DFT results

According to r2SCAN+rVV10, LaI2 (I4/mmm, #139) has a shear modulus of 17.7 GPa, a Young's modulus of 43.3 GPa, a Poisson ratio of 0.22, a density of 6.01 g/cm³, a hydrostatic bulk modulus of 21.6 GPa and a universal anisotropy index of 2.1. At the r²SCAN level, Ba3Mn2O8 (R-3m, #166) shows a shear modulus of 35 GPa and a Young's modulus of 91 GPa.